First-principles data

the copper aluminum gallium telluride Cu2AlGaTe4 (No. 82) was studied in PET-OMAD-S (machine-learned potential), where its enthalpy of formation equals -0.25 eV per atom.